Calculated properties

Zr8CoNi3 (space group P422) / GGA-PBEsol / unit-cell volume (Z = 1): 211.9 Å³ / volume per atom: 17.66 Å³
LaScO3 (lanthanum scandium oxide) (space group P21/m, no. 11) / MACE-MPA-0 (machine-learned potential) / unit-cell volume: 162.7 Å³ / number of atoms in the cell: 10
PdLi5 (space group P6322, no. 182) / r²SCAN / unit-cell volume: 189.8 Å³ / number of atoms in the cell: 12
BaMgN4 (space group C2) / r²SCAN / unit-cell volume: 184.5 Å³ / number of atoms in the cell: 12
CuMnLa2N (space group P4/mmm, no. 123) / r²SCAN / unit-cell volume: 103.5 Å³ / number of atoms in the cell: 5
In2BiAs (space group I-42d) / HSE06+D3 / unit-cell volume: 504.5 Å³ / number of atoms in the cell: 16
Cd5Cu2Cs4S8 (space group C2, no. 5) / r²SCAN / unit-cell volume (Z = 2): 1082 Å³
ZnTe (zinc telluride) (space group Pa-3, no. 205) / GGA-PBE / unit-cell volume: 435.0 Å³ / number of formula units Z: 8